First-principles data

According to AMSET without the carriers' screening of phonons (r2SCAN's bands fitted to HSE06's, with spin-orbit coupling), LaSc<sub>3</sub>Te<sub>6</sub> [C2/m, no. 12] (temperature: 900, bands: hse06, carriers: electrons, doping: 19) has a mobility of electrons at 900 K by AMSET of 13 cm²/(V s), a mobility of electrons at 900 K by AMSET along the second-best axis of 15 cm²/(V s), a share of polar phonons in the pure crystal's scattering of electrons at 900 K of 97 %, a rate at which polar phonons scatter electrons in the pure crystal at 900 K of 261.6 per ps, a mobility with 10¹⁹ electrons per cm³ at 900 K by AMSET of 13 cm²/(V s) and a conductivity with 10¹⁹ electrons per cm³ at 900 K by AMSET of 20 S/cm.